Computed values

crystal, symmetry, functional, result
BiRuO3, R3c, WC, "cell volume (hexagonal axes, 30 atoms) 358.0 Å³"
Ta5Co, P4/mmm, PET-OMat-S (machine-learned potential), conventional cell volume 101.6 Å³; number of atoms in the cell 6
In5GaAs2Sb4, C2, GAM, cell volume V (24 atoms) 833.8 Å³; volume per atom 34.74 Å³
TiGeO4, I-4m2, mBEEF, cell volume V 131.5 Å³; number of formula units Z 2